crystal, space group, method, remark, magnetic moment [μB/formula unit]
ZrNbFe3Rh, No. 187, r2SCAN, -, 0.1
Co3ScO6, No. 12, r2SCAN, -, 0.00
SrPdSi3, No. 107, r2SCAN, -, 0.00
CoNiCu, No. 44, PBEsol, another spin order may be lower, 2.30
TlTiNbO5, P21/m, r²SCAN+rVV10, -, 0.00
ZrSiBi, I4/mmm, r²SCAN+rVV10, -, 0.00
FePtNi6, No. 123, PBEsol, -, 6.92
TlBaO2Br, No. 12, r2SCAN, -, 0.00